DFT results

* Y2In2SeS3 (P3m1): r2SCAN+rVV10 density of states effective mass for electrons 0.76 m_e, 300 K effective density of conduction-band states NC 1.7e+19 per cm³, energy of the next conduction band above the lowest one 0.38 eV, mh* 0.32 m_e, mh* (DOS) 0.35 m_e, effective density of states in the valence band at 300 K 5.3e+18 per cm³